First-principles data

GeS2 (I-42d) was studied in a calculation of effective masses (r2SCAN on HSE06's structure, without spin-orbit coupling), where its magnitude of the exchange splitting of the conduction band edge equals 0.00 eV, its energy of the next band above the CBM at the same k-point, relative to the CBM equals 0.13 eV, its smallest energy separation to the next band among states near the valence band maximum equals 0.26 eV, its hole effective mass in the lightest direction equals 1.44 m_e, its highest hole effective mass in any crystal direction equals 1.62 m_e and its depth of the highest opposite-spin valence state below the valence band maximum equals 0.00 eV.
Within vdW-DF-cx, TaOBr2 (C2/m) is found to have a D_calc of 6.06 g/cc, a signed distance to the hull of all other phases (positive above) of 272 meV atom⁻¹ and an electronic density of states at the Fermi level N(EF) of 0.44 per eV per atom.
CdMg2S2Se (R3m) was studied in DFT-PBEsol (remark: without LO-TO splitting), where its ω_max(Γ) equals 337 cm^-1.
Within r2SCAN0, C4O6 (P21/c) is found to have a calculated VBM–CBM gap of 5.84 eV.
Within r2SCAN+U, Pu2Br3F2 (C2/m) is found to have a magnetization M of 1.57 Bohr magnetons per atom.
Holes in Ge2P2S6 (Pc) was studied in r2SCAN+SOC, where its thermopower at 300 K for a doping level of 1e+18 cm⁻³ equals 590 μV/K, its thermopower at 300 K for a doping level of 1e+19 cm⁻³ equals 393 μV/K, its thermopower at 300 K for a doping level of 1e+20 cm⁻³ equals 211 μV/K and its thermopower at 300 K for a doping level of 1e+21 cm⁻³ equals 88 μV/K.
Within DFT-r2SCAN, CaSn(PO4)2 (C2/m) is found to have a pressure coefficient of the band gap dE_g/dP of 66.1 meV/GPa, a calculated volumetric deformation potential of the energy gap of -4.51 eV, a calculated slope of the minimum direct gap vs. ln(V/V0) of -4.46 eV and a bulk modulus −V(∂P/∂V) of 68.2 GPa.
Within DFT-r2SCAN, ScHf2ZrP4 (P2/m) is found to have a mean atoms-in-molecules (AIM) charge on Sc of 1.65 e, a mean atoms-in-molecules (AIM) charge on Hf of 1.84 e, a mean atoms-in-molecules (AIM) charge on Zr of 1.76 e and a mean atoms-in-molecules (AIM) charge on P of -1.77 e.
Within DFT-HSE06, hexagonal perovskite BaNiO3 is found to have a ΔHf of -1.75 eV per atom.
Within r2SCAN+rVV10, Hg3BeTe4 (I-42m) is found to have a percent change in lattice parameter a per 1% change in volume of 0.33 and a linear strain along c (%) per 1% increase in volume of 0.34.
Within DFT-r2SCAN, Ba2Zn4GaAl3 (P-4m2) is found to have a 4p-projected electron count per Ga site in the occupied bands of 2.8, a centroid of the occupied Ga 4p PDOS (EF = 0) of -2.42 eV, a 3p-projected electron count per Al site in the occupied bands of 3.0 and a centroid of the occupied Al 3p PDOS (EF = 0) of -2.10 eV.
Within PBEsol+DMFT, Rh3Ir (P63/mmc) (with the lattice vectors of Rh3Co) is found to have a maximum long-time d-shell magnetic moment in the paramagnetic phase of 0.131 μ_B, a maximum equal-time d-shell moment of 1.298 μ_B and a quasiparticle mass renormalisation of 1.151.
Within r2SCAN+U+rVV10, MnGeCl4 (C2/m) is found to have a valence-band density-of-states effective mass of 3.2 m_e, a hole effective density of states (Nv) at 300 K of 1.4e+20 cm⁻³ and a valence-band separation Ev1 − Ev2 within the VBM spin channel of 0.03 eV.
Within TM, Ta2NbWSe6 (R3) is found to have a ΔHf of -0.48 eV per atom.
Within MACE-MPA-0 (machine-learned potential), MgTiZn (P4/nmm) (remark: doubtful: it relaxed to a cell whose proportions differ from the given one's by over 8%) is found to have a Hill shear modulus of 19.77 GPa, a Young's modulus (Voigt–Reuss–Hill average) of 53.85 GPa, a C11 of 94.52 GPa, a C12 of 37.02 GPa, a C13 of 64.34 GPa and a C33 of 65.46 GPa.
Neutral V_O in ordered Mg0.75Zn0.25O (Pm-3m) was studied in DFT-r2SCAN, where its vacancy-induced Δμ_tot equals 0.00 μ_B.